HSE06+SOC run on CaBi2Se4 (R-3m), holes finished: peak τ-scaled power factor σS²/τ at 300 K = 2.6 ×10¹⁰ W/(m K² s)
r2SCAN+SOC run on pseudocubic Si3P4 (P-43m), electrons (remark: The undoped crystal's own electrons and holes change the coefficient by 10 μV/K or more up to 10¹⁸ per cm³ at 600 K and up to 10¹⁹ at 900 K, and the second set's often at heavier doping and lower temperature too. Those values hang on the gap, and on giving electrons and holes the same relaxation time. r2SCAN usually makes a gap too narrow. HSE06 gives these bands a gap of 1.02 eV) finished: peak thermoelectric power factor per relaxation time at 600 K for a thermopower magnitude of 100 μV/K or more = 25 ×10¹⁰ W/(m K² s)
HSE06+SOC run on orthorhombic antiperovskite Ca₃SiO (No. 62), holes finished: peak τ-scaled power factor σS²/τ at 600 K = 26 ×10¹⁰ W/(m K² s), peak τ-scaled power factor σS²/τ at 900 K = 45 ×10¹⁰ W/(m K² s)
HSE06+SOC run on Ca₃P₄ (calcium phosphide) (No. 43), holes finished: peak τ-scaled power factor σS²/τ at 300 K = 15 ×10¹⁰ W/(m K² s), peak τ-scaled power factor σS²/τ at 600 K = 25 ×10¹⁰ W/(m K² s), peak τ-scaled power factor σS²/τ at 900 K = 34 ×10¹⁰ W/(m K² s)
HSE06+SOC run on GeTe₂ (germanium ditelluride) (No. 122), n-type carriers finished: peak τ-scaled power factor σS²/τ at 300 K = 5.0 ×10¹⁰ W/(m K² s), peak τ-scaled power factor σS²/τ at 600 K = 13 ×10¹⁰ W/(m K² s)
HSE06+SOC run on Sb₂S₃ (antimony trisulfide) (No. 166), n-type carriers finished: peak τ-scaled power factor σS²/τ at 300 K = 3.7 ×10¹⁰ W/(m K² s), peak τ-scaled power factor σS²/τ at 600 K = 9.3 ×10¹⁰ W/(m K² s), peak τ-scaled power factor σS²/τ at 900 K = 19 ×10¹⁰ W/(m K² s)
r2SCAN+SOC run on Ba₂Cu₂O₃ (barium copper oxide) (No. 12), holes (remark: The holes are so heavy that they may hop rather than move in bands, which the calculation assumes) finished: peak τ-scaled power factor σS²/τ at 300 K = 18 ×10¹⁰ W/(m K² s), peak τ-scaled power factor σS²/τ at 600 K = 21 ×10¹⁰ W/(m K² s), peak τ-scaled power factor σS²/τ at 900 K = 19 ×10¹⁰ W/(m K² s)
HSE06+SOC run on SrSnTe₂ (strontium tin telluride) (No. 123), holes finished: peak τ-scaled power factor σS²/τ at 300 K = 15 ×10¹⁰ W/(m K² s), peak τ-scaled power factor σS²/τ at 600 K = 44 ×10¹⁰ W/(m K² s), peak τ-scaled power factor σS²/τ at 900 K = 86 ×10¹⁰ W/(m K² s)
HSE run on NdBr₃ (neodymium bromide) (No. 63), holes finished: peak τ-scaled power factor σS²/τ at 300 K = 6.5 ×10¹⁰ W/(m K² s), peak τ-scaled power factor σS²/τ at 600 K = 16 ×10¹⁰ W/(m K² s), peak τ-scaled power factor σS²/τ at 900 K = 29 ×10¹⁰ W/(m K² s)
r2SCAN+SOC run on K₂C₂O₄·H₂O (No. 15), holes (remark: The holes are so heavy that they may hop rather than move in bands, which the calculation assumes) finished: peak τ-scaled power factor σS²/τ at 300 K = 4.9 ×10¹⁰ W/(m K² s), peak τ-scaled power factor σS²/τ at 600 K = 5.0 ×10¹⁰ W/(m K² s)
HSE06+SOC run on SrSi(AsO₄)₂ (No. 12), holes finished: peak τ-scaled power factor σS²/τ at 300 K = 16 ×10¹⁰ W/(m K² s), peak τ-scaled power factor σS²/τ at 600 K = 29 ×10¹⁰ W/(m K² s), peak τ-scaled power factor σS²/τ at 900 K = 37 ×10¹⁰ W/(m K² s)
HSE06+SOC run on Mg₆Bi₂AsN (No. 225), holes finished: peak τ-scaled power factor σS²/τ at 300 K = 12 ×10¹⁰ W/(m K² s), peak τ-scaled power factor σS²/τ at 600 K = 32 ×10¹⁰ W/(m K² s), peak τ-scaled power factor σS²/τ at 900 K = 49 ×10¹⁰ W/(m K² s)
r2SCAN+SOC run on Si2BP (I-42d), holes (remark: The undoped crystal's own electrons and holes change the coefficient by 10 μV/K or more up to 10¹⁸ per cm³ at 600 K and up to 10¹⁹ at 900 K, and the second set's often at heavier doping and lower temperature too. Those values hang on the gap, and on giving electrons and holes the same relaxation time. r2SCAN usually makes a gap too narrow. HSE06 gives these bands a gap of 0.93 eV) finished: peak τ-scaled power factor σS²/τ at 300 K = 14 ×10¹⁰ W/(m K² s), peak τ-scaled power factor σS²/τ at 600 K = 46 ×10¹⁰ W/(m K² s), peak τ-scaled power factor σS²/τ at 900 K = 84 ×10¹⁰ W/(m K² s)
HSE06+SOC run on BiAlTeO₆ (No. 163), holes finished: peak τ-scaled power factor σS²/τ at 600 K = 32 ×10¹⁰ W/(m K² s), peak τ-scaled power factor σS²/τ at 900 K = 52 ×10¹⁰ W/(m K² s)
HSE06+SOC run on K2Pt(IO3)6 (R-3), electrons (remark: The electrons are so heavy that they may hop rather than move in bands, which the calculation assumes) finished: peak τ-scaled power factor σS²/τ at 300 K = 4.8 ×10¹⁰ W/(m K² s), peak τ-scaled power factor σS²/τ at 600 K = 6.6 ×10¹⁰ W/(m K² s), peak τ-scaled power factor σS²/τ at 900 K = 8.1 ×10¹⁰ W/(m K² s)
HSE06+SOC run on diamond cubic silicon, n-type carriers finished: peak τ-scaled power factor σS²/τ at 300 K = 16 ×10¹⁰ W/(m K² s), peak τ-scaled power factor σS²/τ at 600 K = 58 ×10¹⁰ W/(m K² s), peak τ-scaled power factor σS²/τ at 900 K = 110 ×10¹⁰ W/(m K² s)
HSE06+SOC run on Ba₂AgScO₄ (barium silver scandium oxide) (No. 123), holes finished: peak τ-scaled power factor σS²/τ at 300 K = 22 ×10¹⁰ W/(m K² s), peak τ-scaled power factor σS²/τ at 600 K = 46 ×10¹⁰ W/(m K² s), peak τ-scaled power factor σS²/τ at 900 K = 57 ×10¹⁰ W/(m K² s)
HSE06+SOC run on Y₂VO₄(PO₄) (No. 119), n-type carriers finished: peak τ-scaled power factor σS²/τ at 300 K = 5.1 ×10¹⁰ W/(m K² s), peak τ-scaled power factor σS²/τ at 600 K = 12 ×10¹⁰ W/(m K² s), peak τ-scaled power factor σS²/τ at 900 K = 15 ×10¹⁰ W/(m K² s)
HSE06+SOC run on minium (red lead), n-type carriers finished: peak τ-scaled power factor σS²/τ at 300 K = 2.4 ×10¹⁰ W/(m K² s), peak τ-scaled power factor σS²/τ at 600 K = 6.5 ×10¹⁰ W/(m K² s), peak τ-scaled power factor σS²/τ at 900 K = 12 ×10¹⁰ W/(m K² s)
HSE06+SOC run on NaBaIrH6 (F-43m), electrons finished: peak τ-scaled power factor σS²/τ at 300 K = 10 ×10¹⁰ W/(m K² s), peak τ-scaled power factor σS²/τ at 600 K = 28 ×10¹⁰ W/(m K² s), peak τ-scaled power factor σS²/τ at 900 K = 47 ×10¹⁰ W/(m K² s)
HSE06+SOC run on Ba3Sr2Si2N6 (C2/c), electrons finished: peak τ-scaled power factor σS²/τ at 300 K = 2.8 ×10¹⁰ W/(m K² s), peak τ-scaled power factor σS²/τ at 600 K = 6.7 ×10¹⁰ W/(m K² s)
HSE06+SOC run on Ag₂BeSiS₄ (No. 82), holes finished: peak τ-scaled power factor σS²/τ at 300 K = 26 ×10¹⁰ W/(m K² s), peak τ-scaled power factor σS²/τ at 600 K = 51 ×10¹⁰ W/(m K² s), peak τ-scaled power factor σS²/τ at 900 K = 61 ×10¹⁰ W/(m K² s)
HSE06+SOC run on double perovskite Sr₂CdWO₆ (No. 14), holes finished: peak τ-scaled power factor σS²/τ at 300 K = 23 ×10¹⁰ W/(m K² s), peak τ-scaled power factor σS²/τ at 600 K = 29 ×10¹⁰ W/(m K² s), peak τ-scaled power factor σS²/τ at 900 K = 29 ×10¹⁰ W/(m K² s)
r2SCAN+SOC run on ordered Ba₀.₅Ca₀.₅ZrO₃ (No. 44), n-type carriers finished: peak τ-scaled power factor σS²/τ at 300 K = 16 ×10¹⁰ W/(m K² s), peak τ-scaled power factor σS²/τ at 600 K = 50 ×10¹⁰ W/(m K² s), peak τ-scaled power factor σS²/τ at 900 K = 83 ×10¹⁰ W/(m K² s)